Computed values

Calculations on the 193Ir Mössbauer parameters of CuGaIrNi in Pmmm with r²SCAN yield an isomer shift against Ir metal (Ir) of -0.37 mm/s.
With r²SCAN, we obtain for the 193Ir Mössbauer parameters of FeIr2Sr2 in Immm an isomer shift against Ir metal (Ir) of 1.96 mm/s.
With r²SCAN, we obtain for the 193Ir Mössbauer parameters of CuIr2Si in Fm-3m an isomer shift against Ir metal (Ir) of -0.96 mm/s and a quadrupole splitting (Ir) of 0.00 mm/s.
Calculations on the 193Ir Mössbauer parameters of iridium monoboride in P6_3/mmc with r²SCAN yield an isomer shift against Ir metal (Ir) of -0.79 mm/s.